1. monoclinic Sc6Sb5Se (No. 12): r2SCAN hull distance 3 meV/atom, cohesive energy Ec 4.53 eV atom⁻¹, D(EF) 0.23 per eV per atom, unrenormalised electronic heat capacity coefficient 6.5 mJ/(mol K²), density 5.39 g/cm³, ΔHf (incl. SOC) -1.242 eV atom⁻¹
2. tetragonal Eu4Bi2O (No. 139): r²SCAN+rVV10 hull distance 0.0 meV/atom, cohesive energy Ec 4.23 eV atom⁻¹, D(EF) 0.07 per eV per atom, unrenormalised electronic heat capacity coefficient 1.19 mJ/(mol K²), density 8.54 g/cm³, ΔHf (incl. SOC) -1.708 eV atom⁻¹
3. rhombohedral La6HfO12 (No. 148): r2SCAN hull distance 96 meV/atom, cohesive energy Ec 6.83 eV atom⁻¹, D(EF) 0.47 per eV per atom, unrenormalised electronic heat capacity coefficient 21.3 mJ/(mol K²), density 6.45 g/cm³, ΔHf (incl. SOC) -3.464 eV atom⁻¹
4. tetragonal La2CoInBi (No. 123): r²SCAN+rVV10 hull distance 157 meV/atom, cohesive energy Ec 4.36 eV atom⁻¹, D(EF) 0.46 per eV per atom, unrenormalised electronic heat capacity coefficient 5.45 mJ/(mol K²), density 8.10 g/cm³, ΔHf (incl. SOC) -0.623 eV atom⁻¹